DFT results

With HSE06, we obtain for ZrSnO$_{4}$ (space group P2/c, monoclinic) a volume of the unit cell of 145.7 Å³, a number of formula units Z of 2 and a volume per atom of 12.14 Å³.

Calculations on WGeTi (space group I4mm, tetragonal) with r2SCAN yield a unit cell volume (6 atoms) of 92.70 Å³.

Calculations on CaV$_{2}$B$_{6}$ (space group P6/mmm, hexagonal) with PBE yield a volume of the unit cell of 81.36 Å³ and a number of atoms in the cell of 9.

Calculations on C14 TaMn$_{2}$ with MACE-MPA-0 (a learned potential that was trained on PBE), at its own relaxed structure and not DFT's yield a cell volume of 156.5 Å³ and a number of formula units Z of 4.

With SevenNet-l3i5 (machine-learned potential), we obtain for AsVO$_{4}$ (space group I4$_{1}$/amd, tetragonal) a unit cell volume (Z = 4) of 294.7 Å³.

With TM, we obtain for CdSb$_{2}$ (space group P-3m1, trigonal) a cell volume V of 80.31 Å³ and a number of formula units Z of 1.

With r²SCAN+U, we obtain for Ac$_{4}$Ni$_{3}$FeO$_{12}$ (space group P-1, triclinic) a unit cell volume of 241.6 Å³, a number of formula units Z of 1 and a volume per atom of 12.08 Å³.

With r²SCAN+rVV10, we obtain for tin ditelluride (SnTe$_{2}$) (space group P6$_{3}$mc, hexagonal) a cell volume V (6 atoms) of 190.0 Å³ and a volume per atom of 31.67 Å³.

With r2SCAN, we obtain for Sc$_{2}$Os (space group Pnma, orthorhombic) a volume of the conventional unit cell of 234.2 Å³, a number of formula units Z of 4 and a volume per atom of 19.52 Å³.

With r²SCAN+rVV10, we obtain for cubic K2TeBr6 (space group Fm-3m) a unit cell volume (Z = 4) of 1198 Å³.

Calculations on Pb$_{2}$SnTeSe$_{2}$ (space group Cm, monoclinic) with HSE06 yield a conventional cell volume of 738.9 Å³ and a number of formula units Z of 4.

Calculations on PbZn2O4 (space group Imma) with HSE06 yield a cell volume of 344.1 Å³ and a number of formula units Z of 4.